We ran anisotropic Eliashberg theory in r²SCAN on Sc₂V₂C₃ (#12) and found that its Tc within anisotropic Migdal-Eliashberg theory at the r2SCAN level is 0.5 K.
We ran r²SCAN+rVV10 on C2PN3Cl4 (Cmcm) and found that its volume is 19 Å^3/atom.
We ran evGW@r²SCAN on GeSiCSn (#24) (under uniaxial strain of +1% in the [010] direction) and found that its calculated direct band gap is 1.283 eV.
We ran r2SCAN meta-GGA on La₃ZnGaGe₄ (#8) and found that its volume is 23 Å^3/atom.
We ran r²SCAN with HSE06 band edges on an In vacancy (V_In) in In₃AlP₄ (#215) and found that its trap level E_t − E_v (1+/3+) is 0.39 eV, its trap depth E_c − E_t (1+/3+) is 1.61 eV, its trap level E_t − E_v (2−/1+) is 1.19 eV, its trap depth E_c − E_t (2−/1+) is 0.82 eV, its trap level E_t − E_v (3−/2−) is 1.24 eV and its trap depth E_c − E_t (3−/2−) is 0.76 eV.
When Mg₂TaMoO₆ (#146) (temperature: 600 K) is calculated with r²SCAN+U, the κ_L along a is 4.2 W/(m K), the lattice thermal conductivity along the b axis is 4.2 W/(m K) and the lattice thermal conductivity along [001] is 4.3 W/(m K).
When C₁₀H₁₅Cl₂CrO (#2) is calculated with r²SCAN+rVV10, the n(O 2p) per atom summed over filled states is 4.4, the barycentre of the filled part of the O 2p band referenced to the valence band edge E_v is -4.05 eV, the n(Cl 3p) per atom summed over filled states is 5.4 and the barycentre of the filled part of the Cl 3p band referenced to the valence band edge E_v is -2.41 eV.
When MnCo (#51) is calculated with PET-OMAD-S (machine-learned potential), the lowest zone-centre optic mode frequency (negative when imaginary) is 166.7 cm^-1.
We ran r2SCAN meta-GGA on LuBrI₂ (#11) (cell parameters taken from LaBrI₂) and found that its lowest zone-centre optic mode frequency (negative when imaginary) is 21.77 cm^-1, its average high-frequency dielectric constant is 4.649 and its directionally averaged long-wavelength refractive index is 2.156.
We ran HSE06 hybrid DFT on C12H8FeN2 (P21/m) and found that its calculated minimum direct energy gap is 4.37 eV and its calculated E_g^SOC is 4.36 eV.
We ran r2SCAN meta-GGA on ZnBeS2 (Cm) and found that its ε_∞ is 5.22, its vibrational part of the static dielectric constant is 2.79, its n is 2.28, its optical birefringence is 0.028, its sub-bandgap reflectance is 0.153 and its optical polarizability is 9.40 Å³ per formula unit.
We ran r2SCAN meta-GGA on Na2(HF2)F2 (P2/m) and found that its convex hull distance ΔE_hull is 41 meV/atom, its E_coh is 3.32 eV per atom and its theoretical density is 2.25 g/cm³.